{"formula": "Tm₂Cu(SO₄)₂(TeO₃)₂", "sg": "P1̄", "xc": "r²SCAN", "electron effective mass at 15° from the normal to the bc plane [m₀]": 39}
{"formula": "C₁₁H₁₈CdO₁₀", "sg": "P1̄", "xc": "r2SCAN+rVV10", "elastic stiffness C45 [GPa]": -2.1, "elastic stiffness C46 [GPa]": -2.7, "elastic stiffness C56 [GPa]": 0.6}
{"formula": "Ba₂ZnBiAs", "sg": "Cmc2₁", "xc": "r2SCAN+rVV10", "Fermi-level density of states g(E_F) in the presence of SOC [per eV per atom]": 0.013}
{"formula": "NiPt2Cu", "sg": "R-3m", "xc": "r²SCAN", "modulus of rigidity (G) [GPa]": 86.0, "Young's modulus of elasticity [GPa]": 228, "Poisson ratio": 0.33, "mass density [g/cm^3]": 15.7, "inverse volume compressibility [GPa]": 219, "Ranganathan–Ostoja-Starzewski anisotropy index": 0.71}
{"formula": "Hf3TiRh4As4", "sg": "P-43m", "xc": "PBEsol", "cell volume per atom [Å^3/atom]": 17.7}
{"formula": "CaLa₂SnC", "sg": "P4/mmm", "xc": "HSE12s", "cell volume per atom [Å^3/atom]": 27.5}
{"formula": "full-Heusler Ru₂MnSn", "xc": "r²SCAN", "interband contribution to ε_2 at 0.5 eV": 26, "interband contribution to ε_2 at 0.75 eV": 27, "interband contribution to ε_2 at 1 eV": 24, "interband contribution to ε_2 at 1.25 eV": 21, "interband contribution to ε_2 at 1.5 eV": 22, "interband contribution to ε_2 at 2 eV": 21}
{"formula": "Ni₂Fe₂Co₂Pd", "sg": "Pm", "case": "Pm ordering, 42% unlike pairs", "xc": "HSEsol", "remark": "doubtful: it includes the strain energy of another functional's geometry", "energy measured from that of the Pm ordering with an unlike-pair fraction of 46% [meV/atom]": -9.898}
{"formula": "C12H10Cl2N2O4Pd", "sg": "P-1", "xc": "r2SCAN+rVV10", "elastic stiffness C11 [GPa]": 16.2, "elastic stiffness C12 [GPa]": 10.0, "elastic stiffness C13 [GPa]": 8.7, "elastic stiffness C22 [GPa]": 42.0, "elastic stiffness C23 [GPa]": 44.4, "elastic stiffness C33 [GPa]": 52.8}
{"formula": "RbCmO₂", "sg": "R3̄m", "xc": "r2SCAN shifted to the HSE06 gap", "RI (long-wavelength limit)": 1.95, "ε_inf": 3.81, "index of refraction at 589 nm": 2.00, "double refraction at long wavelengths": 0.106, "birefringence at 589 nm": 0.122, "constringence": 26}
{"formula": "RhSn", "sg": "Pnma", "case": "+2.4% biaxial strain in the (100) plane", "xc": "PBEsol", "DOS near E_F (about ±0.2 eV) [states/eV per atom]": 0.442, "energy relative to the unstrained structure [meV/atom]": 8.559, "half-trace of the in-plane stress tensor (compression negative) [GPa]": 3.149}
{"formula": "Ba₄PbS₅", "sg": "I4", "xc": "r2SCAN+rVV10", "cell volume per atom [Å^3/atom]": 31.5}